GGA-PBEsol run on AlCd4GaMg2 (space group Amm2, no. 38), 1 + 1 superlattice (remark: doubtful: the cells may differ in a second way, such as a distortion that only some of them made, so their differences needn't come from the stated change) finished: density of states within about 0.4 eV of the Fermi level = 0.316 states/eV per atom